formula, symmetry, functional, result
trisodium arsenide, "P6₃/mmc, #194", PBEsol, unit cell volume 197.1 Å³; number of atoms in the cell 8; volume per atom 24.64 Å³
LuMgPO, "R3̄m, #166", MACE-MPA-0 (machine-learned potential), unit cell volume (hexagonal axes) 403.6 Å³; number of atoms in the cell 24
Mg3Pd, P63/mmc, r²SCAN, unit cell volume 155.1 Å³; number of formula units Z 2; volume per atom 19.39 Å³
w-boron monoarsenide, -, GFN1-xTB (tight binding), unit cell volume 52.26 Å³; number of formula units Z 2
HfTiSi₂, "Pmc2₁, #26", MACE-MPA-0 (machine-learned potential), unit cell volume 128.0 Å³; number of atoms in the cell 8
Al2IBr, Cm, r²SCAN+rVV10, unit cell volume 284.8 Å³; number of formula units Z 2
CaZrCl₆, "Fm3̄m, #225", r²SCAN, unit cell volume (Z = 4) 1123 Å³
CdHgSeTe, "Cm, #8", PBEsol, unit cell volume 504.4 Å³; number of formula units Z 4
RbHf₆N₇, "R3m, #160", r²SCAN, unit cell volume (hexagonal axes) 536.3 Å³; number of formula units Z 3
xenotime yttrium(III) phosphate, -, LDA, unit cell volume 276.1 Å³; number of atoms in the cell 24
YScPt₄Zn₆, "Immm, #71", HSEsol, unit cell volume 391.6 Å³; number of atoms in the cell 24
Heusler TiPd2Sn, Fm-3m, PET-MAD-S 1.6 (machine-learned potential), unit cell volume (16 atoms) 264.8 Å³; volume per atom 16.55 Å³